Computed values

The Si_Zr–Si_Zr pair in monoclinic ZrO2 was studied in HSE06 (remark: a level of Si_Zr–Si_Zr may be missing), where its metastable ε(0/−) − Ev equals 5.11 eV.

Within HSE06, the Sr_Hf–W_Hf pair in ordered Hf0.5Zr0.5O2 in Pc (ordered alloy structure) (remark: some electrons of Sr_Hf–W_Hf(-5) may be the host's own; Sr_Hf–W_Hf(-5) may not be converged) is found to have a metastable ε(4−/5−) − Ev of 5.14 eV and a metastable Ec − ε(4−/5−) of 0.44 eV.